crystal; symmetry; case; functional; remark; computed energy band gap [eV]
LiInF4; No. 60; -; HSE06 hybrid DFT; -; 6.64
LiCaGa2; No. 63; -; r²SCAN+rVV10; -; 0.00
AcVO3; I4/mcm; -; r2SCAN meta-GGA; -; 0.46
Na2CdSiO4; I-4; -; HSE06 hybrid DFT; -; 4.11
Sr3PbHf4Ge4O20; No. 5; -; r2SCAN meta-GGA; -; 4.34
Mg3Pb5S8; R3m; on the lattice of Mg3Cd5S8; HSE06 hybrid DFT; -; 0.89
Ta3Mn; No. 65; -; r2SCAN meta-GGA; -; 0.00
Rb3Y3ZrTe8; No. 166; -; r²SCAN+rVV10; -; 1.03
C4H5BrClN3; No. 2; under biaxial strain of +1.5% in the (001) plane; HSE06+D3; -; 3.57
KAg11V4O16; Pbca; -; PBE+U; -; 1.00
Rb3CaMg2Br9; No. 164; -; HSE06 hybrid DFT; -; 4.82
K3Na3MgBr8; No. 166; -; HSE06 hybrid DFT; -; 5.43
Fe7Ni; Pmmm; -2.25% biaxial strain in the (001) plane, other dimensions held; DFT-LDA; -; 0.00
Hg4Bi7Sb; P3m1; -; mBEEF; -; 0.00
C10H10ClN3O2S; No. 9; -; r²SCAN+rVV10; -; 4.01
TlNpVO6; No. 5; -; HSE06 hybrid DFT; -; 3.21
RbBrCl2; No. 166; under biaxial strain of -2% in the (0001) plane; RS-DDH; -; 4.94
Cs2ThIBr5; Cm; -; LC-ωPBE; -; 9.94
Ru2Pt3Ag3; No. 25; -; HSE06 hybrid DFT; -; 0.00
C16H8S4Se4; P-1; -; r²SCAN+rVV10; -; 2.69
PmN; No. 225; -; r2SCAN meta-GGA; 4f levels left out; 0.15
rhombohedral PrAlO3; -; -; MS2; 4f levels left out; 4.38
LuScTl2Se4; No. 10; -; TM; -; 0.71
Ti5Co; No. 123; -; HSEsol; -; 0.00